C16H15NO3 (P-1) by r2SCAN+rVV10 -> ΔE_hull 255 meV atom⁻¹, cohesive energy Ec 5.02 eV per atom, theoretical density 1.54 g cm⁻³